{"formula": "Cs2Cu3TiF12", "sg": "P21/c", "xc": "r2SCAN+U", "cell volume (36 atoms) [Å³]": 567.4, "volume per atom [Å³]": 15.76}
{"formula": "CoAlSi", "sg": "Aea2, #41", "xc": "r²SCAN", "unit-cell volume [Å³]": 629.3, "number of atoms in the cell": 48}